Compound & Symmetry & Theory & Re ε$_r$ at 633 nm wavelength & Imaginary part of the relative permittivity at 633 nm \\
\hline
C14 NdOs$_2$ & - & r²SCAN & -4.6 & 35 \\
Y$_3$Mg$_3$N & #227 & r²SCAN & -5.2 & 12 \\
Sr$_2$PdAuN & #123 & r²SCAN & 4.9 & 6.0 \\
Y$_2$Cu$_3$Ga$_5$ & #72 & r²SCAN & 0.51 & 15 \\
LaHfZrN$_3$ & #11 & r²SCAN & 1.8 & 5.3 \\
La$_2$Au$_4$GaSn$_3$ & #115 & r²SCAN & 0.34 & 22 \\
Ba$_3$Pd$_2$Sn$_3$ & #63 & r²SCAN & 1.6 & 14 \\
YSc & Pmma & r²SCAN & -0.07 & 20 \\
HfNbCu & #129 & r²SCAN & 5.3 & 25 \\
Na$_3$Cd$_4$F$_{12}$ & #204 & r²SCAN & 0.68 & 0.59 \\
In$_3$SbTe$_2$ & #71 & r2SCAN+rVV10 & 14 & 20 \\
Au2ZnAl2 & Pmmn & r²SCAN & -5.3 & 18 \\
Sc$_2$CuIn & #225 & r²SCAN & 1.6 & 16 \\
VMo2B2 & Cmmm & r²SCAN & 0.32 & 23 \\
YCu$_{11}$Al & #12 & r²SCAN & -13 & 12 \\
Y$_3$Pd$_4$Sn$_4$ & #71 & r²SCAN & 4.7 & 17 \\
Sr$_2$Au$_5$Ga$_4$ & #69 & r²SCAN & -11 & 13 \\
La5AuTe4 & I4/m & r2SCAN+rVV10 & 0.12 & 3.9 \\
Mg$_3$Pd$_2$PtIn$_3$ & #189 & r²SCAN & -14 & 18 \\
Sc3Sb2Te & P63/mmc & r2SCAN+rVV10 & 9.0 & 9.4 \\
LaMg$_3$Pd & #11 & r²SCAN & -12 & 16 \\
PrNiGe$_3$ & #65 & r²SCAN & 1.4 & 21 \\
CaRu$_2$PN & #63 & r²SCAN & 2.4 & 22 \\
Sc$_3$IrAl$_3$Ge$_2$ & #189 & r²SCAN & 15 & 19 \\
BaAu$_4$Zn$_2$ & #139 & r²SCAN & -3.5 & 25 \\
RhGaSn & #216 & r²SCAN & -2.5 & 6.9 \\
NbIrP & #189 & r²SCAN & 9.9 & 30 \\
Hf3C2P & P63/mmc & r²SCAN & 11 & 20 \\
Cu4Au5Zn & P4/mmm & r²SCAN & -13 & 5.3 \\
Pd$_2$Pt$_2$Cu & #71 & r²SCAN & -18 & 21 \\
La$_5$Co$_2$Zn$_2$ & #64 & r²SCAN & -6.7 & 24 \\
Zr$_2$Mo & #227 & r²SCAN & -9.0 & 33 \\